compound & symmetry & system & method & computed band gap [eV] \\
\hline
C14H15NO & P-1 & - & r2SCAN+rVV10 & 3.66 \\
orthorhombic HfZr2TiN4 & Pmm2 & - & MS2 & 0.00 \\
monoclinic Cs2CaCd2Se4 & C2/m & - & r2SCAN+rVV10 & 2.02 \\
CaP2O6 & Cc & - & HSE06 & 7.69 \\
tetragonal La5AgSe8 & I-4 & - & HSE06 & 2.15 \\
ZrGe0.25Si0.75O4 & I41/a & random alloy & HSE06 & 5.96 \\
tetragonal BaIn6Si2 & P4/mmm & - & HSE03+SOC & 0.00 \\
monoclinic Au2CdGeSe3Te & Cm & - & HSE06 & 0.36 \\